DFT results

ordered Ta0.5Nb0.5S2 [P-3m1, trigonal], under biaxial strain of -2% in the (0001) plane | PBEsol+DMFT | electronic heat capacity coefficient 6.012 mJ/(mol K²)
NiPt7Cu [Imm2, orthorhombic] | PBEsol+DMFT | electronic heat capacity coefficient 43.821 mJ/(mol K²)
Zr2Ta2CoIrSi4 [C222] | PBEsol+DMFT | electronic heat capacity coefficient 33.29 mJ/(mol K²)
VWTaRu [F-43m, cubic] | PBEsol+DMFT | electronic heat capacity coefficient 11.668 mJ/(mol K²)
Co7Ag [P-6m2, hexagonal], [11-20] axis strained uniaxially by +1.2% | PBEsol+DMFT | electronic heat capacity coefficient 176.72 mJ/(mol K²)
Rh6CoCuGa8 [I4/mmm] | PBEsol+DMFT | electronic heat capacity coefficient 28.24 mJ/(mol K²)
CrCoNi3 [Cm, monoclinic] | PBEsol+DMFT | electronic heat capacity coefficient 36.340 mJ/(mol K²)
VW3S4Se4 [Imm2] | PBEsol+DMFT | electronic heat capacity coefficient 9.53 mJ/(mol K²)